Computed values

Q: What does r2SCAN give for Ba4Eu4Zn3PtO15 (space group P63mc) (remark: the magnetic order is undecided)?
A: The net magnetic moment per formula unit is 24.00 μB.